- BaCaGa4O8 (Imm2): DFT (r2SCAN) volume of the conventional unit cell 390.2 Å³, number of atoms in the cell 28
- LiHfRhGe (F-43m): MS2 unit cell volume 234.8 Å³, number of atoms in the cell 16
- KNaSe (Pnma): DFT-PBEsol unit cell volume 329.0 Å³, number of formula units Z 4
- VP4O12 (P21): r2SCAN+U unit cell volume 492.7 Å³, number of atoms in the cell 34, volume per atom 14.49 Å³
- SnMgSeTe (P63mc): r2SCAN+rVV10 unit cell volume (Z = 2) 249.7 Å³, volume per atom 31.21 Å³
- Ag4AsF (R-3m): PBE+D3(BJ) unit-cell volume (hexagonal axes, Z = 3) 309.0 Å³
- PtAgCu2Al6 (P3m1): r2SCAN+rVV10 volume of the unit cell 156.2 Å³, number of atoms in the cell 10
- NbPSe (Immm): r2SCAN+rVV10 volume of the conventional unit cell (Z = 4) 209.3 Å³
- Ca2Au3Sn5 (Cmc21): DFT (r2SCAN) unit cell volume 970.0 Å³, number of atoms in the cell 40
- MgGa2Ge2O8 (Cmce): hybrid DFT (HSE06) volume of the conventional unit cell (52 atoms) 542.9 Å³
- LiTaO3 (P4/mbm): SevenNet-l3i5 (machine-learned potential) cell volume V (Z = 2) 116.5 Å³
- Zr7NbNi (Fmm2): DFT-PBEsol conventional cell volume (Z = 4) 720.7 Å³
- Ga4SbAs3 (P-43m): GFN1-xTB (tight binding) unit cell volume (8 atoms) 202.8 Å³, volume per atom 25.35 Å³
- CSi2 (P2/m): PET-MAD-S 1.6 (machine-learned potential) cell volume 153.3 Å³, number of formula units Z 4
- Ba2Au2SnP (P-6m2): DFT (r2SCAN) unit cell volume (Z = 1) 174.5 Å³
- Sr2PdAu4Sn3 (P-4m2): DFT (r2SCAN) unit cell volume 240.2 Å³, number of formula units Z 1